* Ba₈SrAu₅ (C2/m): r²SCAN net spin moment (with spin-orbit coupling) 0.17 μB per formula unit
* Ce3BiO4 (P4/mmm): r2SCAN+U net spin moment (with spin-orbit coupling) 2.06 μB per formula unit
* Sr₁₂MgAu₅ (Immm): r²SCAN net spin moment (with spin-orbit coupling) 0.44 μB per formula unit
* Sc8AgTe3 (Pm): r²SCAN net spin moment (with spin-orbit coupling) 0.06 μB per formula unit
* Sc4ZrNi2Bi (I4/mcm): r²SCAN net spin moment (with spin-orbit coupling) 0.20 μB per formula unit
* Hf₂Mn₇ (C2/m): r²SCAN net spin moment (with spin-orbit coupling) 1.87 μB per formula unit
* Sr₅Sb₃ (P6₃/mcm): r2SCAN+rVV10 net spin moment (with spin-orbit coupling) 0.96 μB per formula unit
* Ba₄PtSBr₂ (P2/m): r2SCAN+rVV10 net spin moment (with spin-orbit coupling) 1.43 μB per formula unit
* Ni₈Te (I4/mmm): r²SCAN net spin moment (with spin-orbit coupling) 4.28 μB per formula unit
* Ba₃AuGa (C2/m): r²SCAN net spin moment (with spin-orbit coupling) 0.23 μB per formula unit